Simulation summary

According to r2SCAN+rVV10, K3NaIn2Br6 in C2/m has a main component Vzz of the EFG tensor at Na of 0.012 ×10²¹ V/m², a Na quadrupolar asymmetry parameter ηQ of 0.64, an unsigned quadrupole coupling constant (QCC) of Na of 0.031 MHz, a highest NQR transition frequency for Na of 0.016 MHz, a main component Vzz of the EFG tensor at In of 0.67 ×10²¹ V/m² and an In quadrupolar asymmetry parameter ηQ of 0.08.
At the r2SCAN shifted to the HSE06 gap level, Ba2GdTaO6 in C2/m shows a nb(589 nm) of 2.05, a refractive index nearly perpendicular to (100) at a wavelength of 589 nm of 2.05 and a principal index of refraction at λ = 589 nm with vibration direction 4° from c of 2.06.
According to r²SCAN, LaMgAu2Ga2 in P-3m1 has an electron occupation of the 4s subshell per gallium atom of 1.4, a gallium 4s band centre (filled states only, Fermi level at zero) of -6.54 eV, an electron occupation of the 4p subshell per gallium atom of 2.7 and a gallium 4p band centre (filled states only, Fermi level at zero) of -2.75 eV.
According to Boltzmann equation in the hybrid HSE06, CdAlSbTe in R3m (temperature: 300) has a mean phonon thermal conductivity at 300 K from Boltzmann transport with the HSE06 hybrid functional of 9.60 W/m-K, a phonon thermal conductivity κph in the direction where it is lowest, from the Boltzmann equation with HSE06 at 300 K of 7.70 W/m-K, a ratio of maximum to minimum directional lattice thermal conductivity at 300 K from the Boltzmann transport equation with HSE06 of 1.37, a mean ratio of phonon linewidth to phonon frequency at 300 K from the Boltzmann equation with HSE06 force constants of 0.77 % and a HSE06 BTE fraction of phonon thermal conductivity arising from intermode tunneling at 300 K of 0.43 %.
According to r2SCAN+rVV10, ZrSnS3 in Pnma has an E(VB) − E(VB−1) of 0.13 eV.
At the r2SCAN with HSE06 band edges level, Li_Mg in MgZn3S4 in P-43m shows a 300 K emission peak width (FWHM) for capture of a CBM electron by the 0 charge state of 0.42 eV.
At the r2SCAN+rVV10 level, OsSe6 in P-3 shows a volume per atom of 23.5 Å^3/atom.
At the r2SCAN+rVV10 level, Bi2AlSe4Br in C2/m shows a theoretical Eg (direct) of 1.68 eV and a theoretical E_gap with SO coupling of 1.29 eV.
At the r2SCAN shifted to the HSE06 gap level, TmAl3C3 in P63/mmc shows an ordinary refractive index at 589 nm of 3.53 and a refractive index nc at 589 nm of 3.63.
According to B3LYP+SOC, Zn4SSeTe2 in R3m has a theoretical direct gap Eg,dir of 1.297 eV.
According to LDA, Ba2MgTeO6 in Fm-3m has a theoretical Eg of 2.18 eV.
At the r²SCAN level, CsNpF8 in P4/nmm shows an average QTAIM charge of Cs of 0.98 e, an average QTAIM charge of Np of 3.30 e and an average QTAIM charge of F of -0.54 e.
According to r²SCAN, ZnSeO3 (zinc selenite) in Pbca (calculated at 300 K) has a third-order anharmonic force in classically sampled thermal configurations as a percent of the harmonic force of 15, a 100 × τ_4ph⁻¹/τ_total⁻¹ for heat-carrying modes of 11 and a Wigner coherence term as a percentage of total κL of 16.
According to r2SCAN+U, Ba2Cu2FeO6 in C2/m has a plasma frequency of 1.55 eV, a Fermi-surface rms average of vF of 2.40 ×10⁵ m/s, a bulk resistivity × electron mean free path of 52.5 ×10⁻¹⁶ Ω m², a minimum plasma frequency of 0.91 eV, a maximum plasma frequency of 1.84 eV and a best-axis ρλ of 38.2 ×10⁻¹⁶ Ω m².
According to r2SCAN+rVV10, MoO(P2O7) in C2/m has an intralayer electron effective mass of 0.88 m_0, an electron effective mass for density of states calculations of 3.5 m_0, a conduction band effective density of states Nc at 300 K of 1.6e+20 cm^-3, an energy separation between the two lowest conduction bands of 0.00 eV, an effective hole mass of 7.7 m_0 and a hole mass mh along the layers of 5.2 m_0.
At the r2SCAN with spin–orbit coupling level, BaAgBiSe3 in P21/m (remark: The undoped crystal's own electrons and holes change the coefficient by 10 μV/K or more up to 10¹⁸ per cm³ at 600 K and up to 10¹⁹ at 900 K, and the second set's often at heavier doping and lower temperature too. Those values, of which some even have their sign reversed, hang on the gap, and on giving electrons and holes the same relaxation time. r2SCAN usually makes a gap too narrow. HSE06 gives these bands a gap of 1.00 eV) shows a Seebeck coefficient at zero doping and 600 K with 1/τ(E) ∝ DOS(E) of -536 μV K⁻¹ and a Seebeck coefficient at zero doping and 900 K with 1/τ(E) ∝ DOS(E) of -364 μV K⁻¹.